DFT results

- MgHg2ZnTe4 (magnesium mercury zinc telluride) (I-42m, tetragonal), temperature: 600, bands: hse06, carriers: holes, doping: 19: AMSET without the carriers' screening of phonons (r2SCAN's bands fitted to HSE06's, with spin-orbit coupling) AMSET thermopower at 600 K for 10¹⁹ cm⁻³ hole doping 368 μV K⁻¹, (S²σ)_max for hole doping (AMSET, T = 600 K) 10.3 μW/(cm K²), AMSET best-axis power factor S²σ at optimal hole doping at 600 K 10.8 μW/(cm K²), best-to-worst-axis S²σ ratio at 600 K from AMSET, at the hole concentration that maximises the best-axis S²σ 1.2, p-type zT_max at 600 K for an assumed κ_lat 0.43
- film of Fm-3m Au(111) on P6_3/m Ba4Ta2O9(0001): r2SCAN+rVV10 (remark: this method failed a lab check: work of separation) interfacial work of separation 0.342 J/m^2